formula; symmetry; case; theory; remark; result
trigonal In2ScN3; P3m1, No. 156; -; PET-OMat-S (machine-learned potential); -; "second-order elastic constant C44 49.95 GPa; νH 0.317; longitudinal sound speed in the polycrystalline material 5.896 km s⁻¹; transverse elastic wave velocity in the polycrystal 3.050 km s⁻¹; θD^el 407.2 K"
cubic HfRuIrAl; F-43m, No. 216; under uniaxial strain of -1% in the [111] direction; DFT-PBEsol; -; lowest Γ-point phonon frequency excluding acoustic modes (imaginary reported as negative) 173.4 cm⁻¹
Ar(110)/Al2Ge2O7(110) stack, coincidence cell 2; -; -; r²SCAN+rVV10; -; "work of interfacial separation 0.100 J/m²; shortest interfacial contact distance 3.15 Å; interface dipole potential step ΔV -0.189 eV"
orthorhombic CaMnOSe; Pca2_1, No. 29; -; DFT (r2SCAN); -; "Vzz at the Se nucleus 5.29 ×10²¹ V/m²; Se quadrupolar asymmetry parameter ηQ 0.33"
orthorhombic Y5W2C7; Cmmm, No. 65; -; DFT (r2SCAN); -; incompressibility 157 GPa
monoclinic K2ReI6 (potassium hexaiodorhenate); P2_1/c, No. 14; -; r²SCAN+rVV10; -; average spin moment per Re atom including induced moments 3 Bohr magnetons
amorphous Zr0.9Si0.1O2 on GaP; -; -; DFT (r2SCAN); "a learned potential made the glass; this method failed its lab check"; "insulator density 4.915 g/cc; relative permittivity of the insulating film at optical frequencies 4.237"
spinel trinickel tetrasulfide; -; -; DFT (r2SCAN); -; net magnetization 0.04 μB/atom